Calculated properties

Ho on Pd's site in BaPdTeO6 (space group P312) (in equilibrium with the phases into which the crystal would decompose) was studied in r2SCAN with HSE06 band edges (remark: further charges may be stable), where its formation energy at the VBM for charge state 0 equals 2.22 eV and its formation energy at the VBM for charge state -1 equals 3.24 eV.
Within DFT-r2SCAN, Sc2PdAl8 (space group P4/mmm) is found to have a Pd–Al nearest-neighbor distance of 2.52 Å, a shortest Al–Al bond length of 2.84 Å and a Sc–Al nearest-neighbor distance of 2.88 Å.
C27H29NO6S (space group P1) was studied in r2SCAN+rVV10, where its effective mass of holes in the b direction equals 12 mₑ.
Within r2SCAN+rVV10 with HSE06 band edges, V on Pd's site in Pd3P2S8 (space group P-3m1) (in the growth that favours it most) is found to have a defect formation energy with E_F halfway between the VBM and CBM of 1.41 eV.
CaHgSiO4·H2O (space group Cc) was studied in DFT-HSE06, where its calculated smallest direct gap equals 3.97 eV, its calculated band gap including spin-orbit coupling equals 3.79 eV and its calculated minimum direct band gap with spin-orbit coupling equals 3.97 eV.
Within r2SCAN+rVV10, amorphous Sb58Ge5S37 (remark: a learned potential made the glass; its conductivities tend to be high) is found to have a 300 K min. thermal conductivity (Cahill-Pohl) of 0.31 W/m·K, a high-temperature limit of the Cahill-Pohl minimum thermal conductivity of 0.32 W/m·K, a longitudinal sound velocity of 2.58 km/s and a S-wave velocity of 1.42 km/s.
Within r2SCAN+rVV10 with HSE06 band edges, a Ca2Ta2O7(110)/Rb2PbCl6(110) heterostructure is found to have a valence band step from the substrate to the film of 1.54 eV and a conduction band step from the substrate to the film of 2.98 eV.
TaSeBr (space group C2/m) was studied in DFT-HSE06, where its calculated single-layer band gap equals 0.30 eV.